First-principles data

Within DFT (r2SCAN), Ho2O2(CN2) (P-3m1) (at 300 K) is found to have a cubic forces at classical thermal displacements percent of harmonic of 16, a four phonon percent of heat carrying phonons scattering of 12 and a tunnelling percent of conductivity of 2.
The Br(Se) defect in NaCl-type BaSe (defect formation energy minimized over growth conditions) was studied in r2SCAN+rVV10 with HSE06 band edges, where its formation energy with Fermi level in mid gap equals -1.21 eV.
CdI2-type TiTe2 was studied in r2SCAN+rVV10, where its rms displacement along one axis at 0 K (Ti) equals 0.048 Å and its rms displacement along one axis at 0 K (Te) equals 0.037 Å.
Cr2P4O13 (P21/c) (300 K) was studied in r2SCAN+U, where its median free path (heat carriers) equals 25 nm, its median speed (heat carriers) equals 3.6 km/s and its median lifetime (heat carriers) equals 7.4 ps.
Within hybrid DFT (HSE06), CuPt2TiO7 (P-1) is found to have a theoretical least direct gap of 2.53 eV, a density of 8.65 g/cm³ and an energy above competing phases of 47 meV/atom.
Within r2SCAN+U, Cu3Zn3Te2O12 (I213) is found to have a quadrupole coupling size (Zn) of 28.2 MHz, a highest NQR line (Zn) of 8.43 MHz, a field gradient Vzz (Te) of 1.02 ×10²¹ V/m² and a field gradient's asymmetry (Te) of 0.00.
Sr2Cu2ZnO2S2 (I4/mmm) was studied in DFT (r2SCAN), where its mean on site force constant (Sr) equals 106 N/m, its mean on site force constant (Cu) equals 32 N/m, its mean on site force constant (Zn) equals 170 N/m, its mean on site force constant (O) equals 142 N/m and its mean on site force constant (S) equals 95 N/m.
Conduction-band electrons in ordered Hf0.5Ti0.5O2 (Cmmm) was studied in r2SCAN+SOC, where its Seebeck coefficient at 600 K (doping 1e+18 per cm³) equals -744 μV/K, its Seebeck coefficient at 600 K (doping 1e+19 per cm³) equals -546 μV/K, its Seebeck coefficient at 600 K (doping 1e+20 per cm³) equals -354 μV/K and its Seebeck coefficient at 600 K (doping 1e+21 per cm³) equals -180 μV/K.
TiRuCoGa (F-43m) (at p = 4 GPa) was studied in HISS, where its lowest optical phonon at the zone centre (negative if imaginary) equals 246.3 cm⁻¹.
Electrons in Bi2GeO5 (C2/c) was studied in HSE06+SOC, where its Seebeck coefficient at 300 K (doping 1e+18 per cm³) equals -556 μV/K, its Seebeck coefficient at 300 K (doping 1e+19 per cm³) equals -360 μV/K, its Seebeck coefficient at 300 K (doping 1e+20 per cm³) equals -175 μV/K and its Seebeck coefficient at 300 K (doping 1e+21 per cm³) equals -30 μV/K.
Sc3Al (P63/mmc) was studied in DFT (r2SCAN), where its states at the Fermi level per eV per atom of its element (Sc 3d) equals 0.96 and its states at the Fermi level per eV per atom of its element (Al 3p) equals 0.18.
C13H7Cl3O2 (P-1) was studied in r2SCAN+rVV10, where its energy above hull equals 270 meV/atom, its cohesive energy equals 5.22 eV/atom and its density equals 1.66 g/cm³.
Within rSCAN, Al5As3Se3 (Pmm2) is found to have a theoretical smallest direct gap of 1.638 eV.
the amorphous HfSiO4/RuY interface was studied in r2SCAN with HSE06 band edges (remark: a learned potential made the glass; doubtful), where its hole barrier equals 4.887 eV.
Cs3F2Br (P-3m1) was studied in DFT (PBEsol), where its formation energy equals -2.38 eV per atom.
Within r2SCAN+rVV10, SrAg2Se2 (P-3m1) is found to have an electron density of states mass of 0.14 m_e, an effective density of conduction states at 300 K of 1.3e+18 per cm³, a distance to the next conduction band of 1.77 eV, a hole mass of 0.77 m_e, a hole density of states mass of 1.5 m_e and an effective density of valence states at 300 K of 4.4e+19 per cm³.
Ag2VF8 (C2/m) was studied in r2SCAN+rVV10, where its site moments (Ag) equals 0.31 μB.
Ta2Pt3Zn (P4/mmm) was studied in DFT (r2SCAN), where its elastic constant (C11) equals 424 GPa, its elastic constant (C12) equals 117 GPa, its elastic constant (C13) equals 175 GPa, its elastic constant (C33) equals 340 GPa, its elastic constant (C44) equals 131 GPa and its elastic constant (C66) equals 62.8 GPa.
The V(S) defect in ordered MoSe1.5S0.5 (P3m1) (defect formation energy minimized over growth conditions) was studied in r2SCAN+rVV10 with HSE06 band edges, where its formation energy with Fermi level at valence band top (charge 0) equals 1.98 eV, its formation energy with Fermi level at valence band top (charge -1) equals 2.85 eV and its formation energy with Fermi level at valence band top (charge -2) equals 4.44 eV.
ordered Ta0.5Nb0.5BiP (Pm) was studied in optB86b-vdW (remark: doubtful: it includes the strain energy of another functional's geometry), where its formation energy equals -0.16 eV per atom.
Zn2Ga2Sn2BiSb5 (C2) was studied in PET-OMat-S (machine-learned potential), where its volume equals 32.5 Å³ per atom.
Ag6InO8Cl (Fm-3m) was studied in DFT (r2SCAN), where its wavelength (dip in reflectance) equals 410 nm and its reflectance (dip in reflectance) equals 25 %.
K2Sn2S3 (I213) was studied in r2SCAN+rVV10, where its energy above hull equals 46 meV/atom, its cohesive energy equals 3.49 eV/atom, its density equals 3.13 g/cm³ and its formation energy with spin-orbit coupling equals -0.910 eV/atom.
TaNbMoCr (F-43m) was studied in DFT (r2SCAN), where its states at the Fermi level per eV per atom of its element (Ta 5d) equals 0.50, its states at the Fermi level per eV per atom of its element (Nb 4d) equals 0.51, its states at the Fermi level per eV per atom of its element (Mo 4d) equals 0.46 and its states at the Fermi level per eV per atom of its element (Cr 3d) equals 1.08.
Within r2SCAN+rVV10 shifted to the HSE06 gap, C2H6Br3InSe (Pnma) is found to have a refractive index at 589 nm (along a) of 1.90, a refractive index at 589 nm (along b) of 1.93 and a refractive index at 589 nm (along c) of 1.87.
Within r2SCAN+rVV10 with HSE06 band edges, Cd vacancy in Cd2ZnTe2Se (Cmc21) (in the growth that favours it most) (remark: further charges may be stable) is found to have a formation energy with Fermi level at valence band top (charge +2) of 1.53 eV, a formation energy with Fermi level at valence band top (charge 0) of 1.80 eV, a formation energy with Fermi level at valence band top (charge -1) of 2.15 eV and a formation energy with Fermi level at valence band top (charge -2) of 2.88 eV.
Ti5WZn4 (P4/mmm) was studied in DFT (r2SCAN), where its field gradient Vzz (W) equals 24.7 ×10²¹ V/m² and its field gradient's asymmetry (W) equals 0.12.
Within r2SCAN+rVV10, Sb2Te(0001) on a RbSmS2(0001) substrate (remark: this method failed a lab check: work of separation) is found to have a work of separation of 0.23 J/m².
Cs5P5Se12 (P-4) was studied in r2SCAN+rVV10, where its mean Bader basin volume (Cs) equals 38.3 Å³, its mean Bader basin volume (P) equals 15.1 Å³ and its mean Bader basin volume (Se) equals 36.6 Å³.
Ca2AgGeSi2 (Fmmm) was studied in DFT (r2SCAN), where its interband ε2 (3 eV) equals 14 and its interband ε2 (5 eV) equals 7.2.
Ca6Ag5In (Cmmm) was studied in DFT (r2SCAN), where its width of hyperbolic range equals 0.00 eV and its mean interband ε2 from 800 to 2500 nm equals 25.
TiVN2 (Pmmn) was studied in DFT (r2SCAN), where its bulk modulus equals 274 GPa.